Calculations on the Ge₁₋ₓSnₓ (x = 0.125)–Si heterointerface, pseudomorphic on Si₀.₅Ge₀.₅(001) with HSE06 + SOC yield an electron barrier from the first layer into the second of -0.544 eV, a hole barrier from the first layer into the second of 1.04 eV and a calculated second layer's gap of 0.793 eV.
Calculations on AlSb/In0.0625Ga0.9375Sb on InAs(110) with HSE06 + SOC yield an electron barrier from the first layer into the second of -0.376 eV, a hole barrier from the first layer into the second of -0.451 eV, a calculated first layer's gap of 1.362 eV and a calculated second layer's gap of 0.534 eV.
With HSE06 + SOC, we obtain for the In₀.₁₂₅Al₀.₁₈₇₅Ga₀.₆₈₇₅P–GaAs₁₋ₓPₓ (x = 0.6875) heterointerface, pseudomorphic on GaAs₀.₃₁₂₅P₀.₆₈₇₅(001) an electron barrier from the first layer into the second of 0.148 eV, a hole barrier from the first layer into the second of -0.286 eV, a calculated first layer's gap of 2.194 eV and a calculated second layer's gap of 2.056 eV.
Calculations on the InₓAl₁₋ₓAs (x = 0.5)–InP heterointerface, pseudomorphic on InP(001) with HSE06 + SOC yield an electron barrier from the first layer into the second of -0.222 eV, a hole barrier from the first layer into the second of 0.177 eV, a calculated first layer's gap of 1.429 eV and a calculated second layer's gap of 1.384 eV.